Calculated properties

At the r²SCAN+rVV10 level, Nb(110) [Im-3m]/Nd2O3(0001) [P-3m1] (remark: this method failed a lab check: work of separation) shows a work of separation of 1.76 J/m².

According to r2SCAN, hexagonal MoNi3 (P6_3/mmc, no. 194) has a formation energy of 0.01 eV per atom.